[PBE] GdZnSi (P63/mmc, hexagonal): total magnetic moment per atom = 2.44 Bohr magnetons per atom
[HSE06] AgCuIn2S4 (I-4, tetragonal): total magnetic moment per atom = 0.00 Bohr magnetons per atom
[PBE] Eu2CoAl6 (Fm-3m, cubic): total magnetic moment per atom = 0.00 Bohr magnetons per atom
[PBE] In2ZrF6 (Pnnm, orthorhombic): total magnetic moment per atom = 0.00 Bohr magnetons per atom
[r2SCAN] Mg2Cd3Te5 (R3m, rhombohedral): total magnetic moment per atom = 0.00 Bohr magnetons per atom
[r2SCAN+rVV10] Cu5O6 (C2/m, monoclinic) (remark: the magnetic order is undecided): total magnetic moment per atom = 0.00 Bohr magnetons per atom
[r2SCAN] TmNiBN (P4/nmm, tetragonal) (remark: 4f moments left out): total magnetic moment per atom = 0.00 Bohr magnetons per atom
[HSE06] NaCa2AgSb2 (P21/m, monoclinic): total magnetic moment per atom = 0.00 Bohr magnetons per atom
[r2SCAN+rVV10] FeSeBr7 (Pc, monoclinic): total magnetic moment per atom = 0.00 Bohr magnetons per atom
[r2SCAN+rVV10] lithium selenogallate (P41212, tetragonal): total magnetic moment per atom = 0.00 Bohr magnetons per atom
[r2SCAN] CaTeO3 (Pnma): total magnetic moment per atom = 0.00 Bohr magnetons per atom
[PBE] HgTiO3 (R-3c): total magnetic moment per atom = 0.00 Bohr magnetons per atom
[r2SCAN] CrMnP (P-62m, hexagonal): total magnetic moment per atom = 0.48 Bohr magnetons per atom
[r2SCAN] sodium nitrate (C2/c, monoclinic): total magnetic moment per atom = 0.00 Bohr magnetons per atom
[r2SCANh] Tb3CuGeO7 (P63) (remark: 4f moments left out): total magnetic moment per atom = 0.00 Bohr magnetons per atom
[HSEsol] LiBiSe2 (P3m1): total magnetic moment per atom = 0.00 Bohr magnetons per atom
[r2SCAN] TbNi2Sn (Fm-3m, cubic) (remark: 4f moments left out): total magnetic moment per atom = 0.00 Bohr magnetons per atom
[HSE06+D3] Pb2SbO3Cl (R3): total magnetic moment per atom = 0.00 Bohr magnetons per atom
[r2SCAN] Ti7Ru4Cu4 (I4/mmm): total magnetic moment per atom = 0.00 Bohr magnetons per atom
[r2SCAN+rVV10] Cs2SnBr2Cl4 (I4/mmm): total magnetic moment per atom = 0.00 Bohr magnetons per atom
[r2SCAN] YC4 (Cmcm, orthorhombic): total magnetic moment per atom = 0.00 Bohr magnetons per atom
[rev-vdW-DF2] Bi3TeBr (R3m, rhombohedral): total magnetic moment per atom = 0.00 Bohr magnetons per atom
[r2SCAN+rVV10] Pa3O5Cl5 (Amm2, orthorhombic): total magnetic moment per atom = 0.00 Bohr magnetons per atom
[r2SCAN] Y4MnS7 (Cm, monoclinic): total magnetic moment per atom = 0.00 Bohr magnetons per atom